First-principles data

fluorite-type PtIn₂; PBE; magnetic moment: 0.00 μB/atom
CsCaP in P6₃/mmc, No. 194; r2SCAN+rVV10; theoretical energy band gap: 0.71 eV
α-Mg; PBEsol; lattice constant a: 3.170 Å; lattice parameter c: 5.174 Å; mass density: 1.793 g/cc; mean distance to the closest neighbouring atom: 3.169 Å; mean separation ⟨d⟩ between magnesium and its 12 closest neighbors: 3.169 Å [experiment: a = 3.21 Å (hex), density 1.74 g/cm³ (hex)]
LiBaP in P4/nmm, No. 129; r2SCAN+rVV10; mass density: 3.99 g/cc; ΔE vs. competing phases: -43 meV per atom; E_coh: 3.58 eV atom⁻¹